Crystal & Space group & Theory & Result \\
\hline
Pb$_2$ZnSTe$_2$ & P3m1, trigonal & MACE-MPA-0+D3(BJ) (machine-learned potential) & conventional cell volume 204.4 Å³; number of formula units Z 1; volume per atom 34.06 Å³ \\
CsCl-type YIr & - & PBEsol & conventional cell volume (Z = 1) 38.75 Å³ \\
Cu4P & I4/m & HSE06 & conventional cell volume (10 atoms) 121.3 Å³ \\
LiRuY$_2$ & Fm$\bar{3}$m, cubic & PBEsol+SOC & conventional cell volume 323.6 Å³; number of atoms in the cell 16; volume per atom 20.22 Å³ \\
TaOsIr & Pnma & r²SCAN & conventional cell volume (12 atoms) 183.4 Å³; volume per atom 15.28 Å³ \\
Ta$_4$Co & P2$_1$3, cubic & PBE & conventional cell volume 338.0 Å³; number of formula units Z 4; volume per atom 16.90 Å³ \\
Bi$_4$Te$_4$SeS & P2/m, monoclinic & rVV10 & conventional cell volume (10 atoms) 334.4 Å³ \\
VMn$_2$Ge & P4/mmm, tetragonal & TM & conventional cell volume (4 atoms) 46.89 Å³ \\
MgGa$_2$O$_2$ & Cm, monoclinic & r²SCAN & conventional cell volume 2034 Å³; number of formula units Z 32 \\
SnGe2N4 & Imma & PET-MAD-S 1.6 (machine-learned potential) & conventional cell volume 308.7 Å³; number of formula units Z 4; volume per atom 11.03 Å³ \\
CoCu3Ni & Cm & PET-OMat-S (machine-learned potential) & conventional cell volume 113.9 Å³; number of atoms in the cell 10 \\
Li6SbBi & P-6m2 & PET-MAD-S 1.6 (machine-learned potential) & conventional cell volume (Z = 1) 162.0 Å³; volume per atom 20.25 Å³ \\
alpha-vanadium pentoxide & - & PET-OMAD-S (machine-learned potential) & conventional cell volume (Z = 2) 179.8 Å³ \\
hexagonal zinc telluride & P6$_3$mc, hexagonal & PBEsol & conventional cell volume 111.6 Å³; number of formula units Z 2 \\
BaMn2O3 & Immm & r²SCAN & conventional cell volume 167.6 Å³; number of formula units Z 2; volume per atom 13.97 Å³ \\
In$_4$Al$_2$P$_3$Sb$_3$ & Cm, monoclinic & PBEsol & conventional cell volume (Z = 2) 670.9 Å³; volume per atom 27.96 Å³ \\